DFT results

trigonal AlAs₆GaIn₄ [P3m1, trigonal] / GGA-PBEsol / unit cell volume (Z = 1): 315.9 Å³
tetragonal Nb₃Ti [P4/nmm, tetragonal] / PET-MAD-S 1.6 (machine-learned potential) / unit cell volume (8 atoms): 143.8 Å³
WZ indium monoarsenide / GGA-PBEsol / unit cell volume (4 atoms): 112.9 Å³
orthorhombic CdPb₂S₄Sn [Cmmm, orthorhombic] / r²SCAN / unit cell volume: 394.8 Å³ / number of atoms in the cell: 16